- Cs2MnBr2Cl4 [I4/mmm]: r²SCAN+U+rVV10 electron density-of-states effective mass 3.1 m₀, effective density of states at the conduction band edge at 300 K 1.4e+20 cm^-3, energy distance to the next-lowest conduction band with the same spin orientation 0.00 eV, m$_h$* 1.8 m₀, hole DOS mass m$_{dh}$ 4.6 m₀, effective density of states in the valence band at 300 K 2.5e+20 cm^-3
- KGaOS [Pmc21]: r2SCAN electron density-of-states effective mass 0.34 m₀, effective density of states at the conduction band edge at 300 K 5.1e+18 cm^-3, splitting between the lowest and second-lowest conduction bands 1.87 eV, m$_h$* 1.5 m₀, hole DOS mass m$_{dh}$ 1.6 m₀, effective density of states in the valence band at 300 K 4.9e+19 cm^-3
- BCl$_4$KO$_{12}$S$_4$ [Cc]: r2SCAN electron density-of-states effective mass 3.2 m₀, effective density of states at the conduction band edge at 300 K 1.5e+20 cm^-3, splitting between the lowest and second-lowest conduction bands 0.07 eV, m$_h$* 19 m₀, hole DOS mass m$_{dh}$ 14 m₀, effective density of states in the valence band at 300 K 1.2e+21 cm^-3
- Ge7Si9 [P1]: r2SCAN electron density-of-states effective mass 0.58 m₀, effective density of states at the conduction band edge at 300 K 1.1e+19 cm^-3, splitting between the lowest and second-lowest conduction bands 0.03 eV, m$_h$* 0.30 m₀, hole DOS mass m$_{dh}$ 0.78 m₀, effective density of states in the valence band at 300 K 1.7e+19 cm^-3
- Na$_2$Zn(SeO$_4$)$_2$·2H$_2$O [P$\bar{1}$]: r2SCAN electron density-of-states effective mass 0.50 m₀, effective density of states at the conduction band edge at 300 K 9e+18 cm^-3, splitting between the lowest and second-lowest conduction bands 1.41 eV, m$_h$* 3.4 m₀, hole DOS mass m$_{dh}$ 3.7 m₀, effective density of states in the valence band at 300 K 1.8e+20 cm^-3
- Ba$_3$H$_{12}$Rh$_2$ [P$\bar{3}$m1]: r2SCAN electron density-of-states effective mass 3.0 m₀, effective density of states at the conduction band edge at 300 K 1.3e+20 cm^-3, splitting between the lowest and second-lowest conduction bands 0.75 eV, m$_h$* 8.8 m₀, hole DOS mass m$_{dh}$ 12 m₀, effective density of states in the valence band at 300 K 1.1e+21 cm^-3
- F$_3$GeLi [R$\bar{3}$]: r²SCAN+rVV10 electron density-of-states effective mass 4.7 m₀, effective density of states at the conduction band edge at 300 K 2.5e+20 cm^-3, splitting between the lowest and second-lowest conduction bands 1.40 eV, m$_h$* 1.3 m₀, hole DOS mass m$_{dh}$ 1.2 m₀, effective density of states in the valence band at 300 K 3.5e+19 cm^-3
- CdK$_2$O$_4$Zn$_2$ [C2/m]: r2SCAN electron density-of-states effective mass 0.36 m₀, effective density of states at the conduction band edge at 300 K 5.5e+18 cm^-3, splitting between the lowest and second-lowest conduction bands 2.90 eV, m$_h$* 2.0 m₀, hole DOS mass m$_{dh}$ 8.7 m₀, effective density of states in the valence band at 300 K 6.4e+20 cm^-3